tetragonal V$_{4}$Mo$_{3}$Ir (No. 123)
functional: DFT (r2SCAN)
compression modulus: 255 GPa

V2C (Pnma)
functional: SevenNet-l3i5 (machine-learned potential)
compression modulus: 237 GPa

hexagonal ordered Hg$_{0.5}$Zn$_{0.5}$Te (No. 186)
functional: Stillinger-Weber (force field)
compression modulus: 48 GPa

monoclinic Y$_{2}$CoSb (No. 11)
functional: DFT (r2SCAN)
compression modulus: 72 GPa

YAG (YAG) (No. 230)
functional: vdW-DF-cx
compression modulus: 180 GPa
expt.: bulk modulus = 187 GPa (garnet, single crystal, from measured elastic constants, Brillouin scattering)

monoclinic Ca$_{2}$CoSi$_{2}$ (No. 12)
functional: DFT (r2SCAN)
compression modulus: 59 GPa

Mn2TiO6 (Pc)
functional: DFT (r2SCAN)
compression modulus: 238 GPa

rhombohedral ordered In$_{2}$Se$_{0.5}$S$_{0.5}$ (No. 166), 2 + 2 superlattice
functional: PET-MAD-S 1.6 (machine-learned potential)
compression modulus: 25 GPa

cubic TiFeRuSi (No. 216)
functional: DFT (r2SCAN)
compression modulus: 254 GPa

rhombohedral Mg$_{2}$PdAl$_{3}$ (No. 166)
functional: DFT (r2SCAN)
compression modulus: 90 GPa

hexagonal Ti$_{2}$Cu$_{3}$Al (No. 194)
functional: DFT (r2SCAN)
compression modulus: 140 GPa

rhombohedral LaZr$_{2}$Zn$_{9}$ (No. 166)
functional: DFT (r2SCAN)
compression modulus: 97 GPa

orthorhombic La$_{3}$SnS$_{2}$ (No. 71)
functional: r2SCAN+rVV10
compression modulus: 68 GPa

AgCuIn2S4 (I-4)
functional: DFT (r2SCAN)
compression modulus: 66 GPa

FeNi6Rh (P-6m2)
functional: DFT (r2SCAN)
compression modulus: 216 GPa

tetragonal MgZr$_{8}$ (No. 139)
functional: DFT-PBEsol
compression modulus: 87 GPa

WP8O12 (R-3m)
functional: DFT (r2SCAN)
compression modulus: 31 GPa

pyrope (Mg$_{3}$Al$_{2}$Si$_{3}$O$_{12}$)
functional: DFT-PBE
compression modulus: 156 GPa
expt.: bulk modulus = 179 GPa (garnet, 300 K, natural sample, K' fixed at 4, high-pressure compression)

monoclinic Zr$_{8}$O$_{3}$N$_{2}$ (No. 12)
functional: DFT (r2SCAN)
compression modulus: 183 GPa

cubic Mn$_{3}$Ni (No. 225)
functional: DFT (r2SCAN)
compression modulus: 111 GPa

orthorhombic ZnSc$_{6}$S$_{4}$ (No. 63)
functional: DFT (r2SCAN)
compression modulus: 94 GPa

Au3Ge (I4/mmm)
functional: DFT (r2SCAN)
compression modulus: 127 GPa

rhombohedral Nb$_{3}$Mo$_{3}$Al$_{2}$ (No. 155)
functional: DFT (r2SCAN)
compression modulus: 199 GPa

rhombohedral KUF$_{6}$ (No. 148)
functional: DFT (r2SCAN)
remark: doubtful
compression modulus: 18 GPa

rhombohedral Mg$_{2}$RhAl$_{3}$ (No. 166)
functional: PET-MAD-S 1.6 (machine-learned potential)
compression modulus: 87 GPa

GdPdPb (P-62m)
functional: DFT (r2SCAN)
compression modulus: 90 GPa

monoclinic InSeS (No. 14)
functional: r2SCAN+rVV10
compression modulus: 36 GPa

CsHSO4 (P21/m)
functional: DFT (r2SCAN)
compression modulus: 19 GPa

ZnInGaTe3S (P1)
functional: r2SCAN+rVV10
compression modulus: 36 GPa

tetragonal Cs$_{2}$MgF$_{4}$ (No. 139)
functional: DFT (r2SCAN)
compression modulus: 38 GPa

rhombohedral Mg$_{2}$ZnMoO$_{6}$ (No. 146)
functional: DFT (r2SCAN)
compression modulus: 87 GPa

trigonal InSb$_{2}$ (No. 164)
functional: DFT (r2SCAN)
compression modulus: 48 GPa